First-principles data

NiPdPtZn in I-4m2
functional: r2SCAN + SOC
magnetic anisotropy field: 15 T
magnetic hardness parameter: 5.13
bound on the energy product: 17 kJ/m³
spin magnetisation: 0.29 T